PET-MAD-S 1.6 (machine-learned potential) run on BaLa2O4 (#63) finished: unit cell volume (Z = 4) = 512.4 Å³
PBEsol run on Ag2S (#63) finished: unit cell volume = 232.3 Å³, number of atoms in the cell = 12
rVV10 run on AlP (#194) finished: unit cell volume (Z = 2) = 105.6 Å³, volume per atom = 26.39 Å³
PBEsol run on Li6CuGa (#187) finished: unit cell volume = 122.9 Å³, number of formula units Z = 1
PBE run on CuMnO2 (#2) finished: unit cell volume = 47.34 Å³, number of formula units Z = 1
vdW-DF-cx run on CsYIn2Cl6 (#146) (remark: doubtful: it relaxed to a cell whose proportions differ from the given one's by over 8%) finished: unit cell volume (hexagonal axes) = 1016 Å³, number of formula units Z = 3
r2SCAN+rVV10 run on RbMnCu3As2 (#62) finished: unit cell volume (28 atoms) = 534.8 Å³
rVV10 run on cubic GeTe (#225) finished: unit cell volume = 226.1 Å³, number of atoms in the cell = 8
PET-MAD-S 1.6 (machine-learned potential) run on alpha′-Ag3In finished: unit cell volume (4 atoms) = 73.76 Å³
r2SCAN run on Gd2Ni3Si (#194) finished: unit cell volume (12 atoms) = 187.7 Å³
r2SCANh run on orthorhombic Cd2SnO4 finished: unit cell volume = 175.8 Å³, number of atoms in the cell = 14, volume per atom = 12.56 Å³
HISS run on CsFeI2Br (#12) (remark: doubtful: it relaxed to a cell whose proportions differ from the given one's by over 8%) finished: unit cell volume (Z = 4) = 891.8 Å³, volume per atom = 44.59 Å³